Simulation summary

At the DFT-HSE06 level, SrGa2O4 (strontium gallium oxide) in P21 shows a calculated band gap of 4.81 eV. Measurements on SrGa2O4 (phase not stated) find an optical gap of 4.7 eV (optical absorption).

At the DFT-HSE06 level, CoO2H in Pbcn shows a calculated band gap of 3.72 eV.

According to HSEsol, GaIn3P2Sb2 in Cm (at 1 GPa) has a calculated band gap of 0.32 eV.

At the CAM-B3LYP+SOC level, Ga2B4As3Sb3 in P3m1 shows a calculated band gap of 3.45 eV.

At the HSE12 level, a (010)-oriented Al4InAs2Sb3 surface in Cm (6.4 Å film) shows a calculated band gap of 0.96 eV.

According to DFT-r2SCAN, Sc6PtSb2 (scandium platinum antimonide) in P-62m has a calculated band gap of 0.00 eV.

At the r2SCAN+U+rVV10 level, TiAsO3 in C2 shows a calculated band gap of 1.12 eV.

According to DFT-HSE06, NaRhTe2 (sodium rhodium telluride) in P-3m1 has a calculated band gap of 0.72 eV.

According to WC, intermetallic La4CoPd in P2/m has a calculated band gap of 0.00 eV.

At the G0W0 from r2SCAN+U level, zincochromite (Cr2ZnO4) (on the r2SCAN+U structure) shows a calculated band gap of 4.27 eV.

According to r2SCAN+D3(BJ)-ATM, a (001)-oriented intermetallic BaCuGa2 surface in Cmcm (3.5 Å film) has a calculated band gap of 0.00 eV.

At the DFT-HSE06 level, Co2Cu2Al3 in I4mm shows a calculated band gap of 0.00 eV.

At the DFT-r2SCAN level, intermetallic Mn4FeIr3 in I4/mmm shows a calculated band gap of 0.00 eV.

According to DFT-HSE06, K2MgU2Te6 in C2/m has a calculated band gap of 1.40 eV.

According to r2SCAN+rVV10, RbK3Na2I6 (rubidium potassium sodium iodide) in C2/m has a calculated band gap of 4.38 eV.

At the DFT-HSE06 level, CdSnP2 (cadmium tin phosphide) in P-4m2 shows a calculated band gap of 0.74 eV. Experimentally, CdSnP2 (chalcopyrite, I-42d) has a band gap of 1.17 eV.